formula & symmetry & functional & result \\
\hline
Fe2PtPdNi2 & P4/mmm & PET-OMat-S (machine-learned potential) & volume of the conventional unit cell (Z = 1) 76.98 Å³; volume per atom 12.83 Å³ \\
PbSn4Se5 & I4/mmm & DFT (PBE) & volume of the conventional unit cell 569.6 Å³; number of formula units Z 2 \\